First-principles data

compound & space group & system & theory & remark & result \\
\hline
CaV2O4 & No. 141 & point defect Co_V, 1-in-8 replacement & r2SCAN+rVV10 & - & net spin magnetic moment per cell 2 Bohr magnetons; maximum site-projected spin moment 2.618 Bohr magnetons \\
wurtzite-stannite MgCu2SiSe4 & - & point defect Mn_Cu, 1-in-8 replacement & r2SCAN+rVV10 & - & net spin magnetic moment per cell 4.074 Bohr magnetons; maximum site-projected spin moment 4.058 Bohr magnetons \\
BaV2O6 & C222 & Ti substituting for V (site 1 of 2), 1 in 6 & GGA-PBEsol & - & net spin magnetic moment per cell 1 Bohr magnetons; maximum site-projected spin moment 0.388 Bohr magnetons \\
MgMoN2 & P63/mmc & Y substituting for Mg, 1 in 8 & GGA-PBEsol & doubtful: the moment doesn't fit the electron count, so bands are partly filled on this k-mesh & net spin magnetic moment per cell 0.655 Bohr magnetons; maximum site-projected spin moment 0.066 Bohr magnetons \\
LiLa2FeO6 & R-3 & Si substituting for Li, 1 in 4 & SCAN+rVV10 & not the ground state & net spin magnetic moment per cell 15 Bohr magnetons; maximum site-projected spin moment 3.261 Bohr magnetons \\
wolframite-type InVO4 & P2/c & Br substituting for O (2-fold site), 1 in 16 & rev-vdW-DF2+U & - & net spin magnetic moment per cell 1 Bohr magnetons; maximum site-projected spin moment 0.991 Bohr magnetons \\
BaInTaO5 & No. 15 & neutral point defect V_Ba, supercell of 32 atoms & r²SCAN & - & net spin magnetic moment per cell 2 Bohr magnetons; maximum site-projected spin moment 0.495 Bohr magnetons \\
Co3Cu4Al7 & No. 123 & point defect Zn_Al (site 1 of 4), 7.14% Zn doping & GGA-PBEsol & doubtful & net spin magnetic moment per cell 1.376 Bohr magnetons \\
EuMg2H6 & P4/mmm & neutral H vacancy (14-fold site), 36-atom cell & r²SCAN & doubtful & net spin magnetic moment per cell 29 Bohr magnetons \\
In4Se3S & No. 44 & point defect Sb_Se (site 1 of 3), 1-in-12 replacement & r2SCAN+D3(BJ) & - & net spin magnetic moment per cell 0.926 Bohr magnetons; maximum site-projected spin moment 0.223 Bohr magnetons \\
orthorhombic PbCl2 & - & point defect Ga_Pb, 1-in-8 replacement & r²SCAN & - & net spin magnetic moment per cell 1 Bohr magnetons; maximum site-projected spin moment 0.276 Bohr magnetons \\
smirnite (Bi2TeO5) & - & point defect Al_Te, 1-in-4 replacement & r²SCAN & - & net spin magnetic moment per cell 1 Bohr magnetons; maximum site-projected spin moment 0.227 Bohr magnetons \\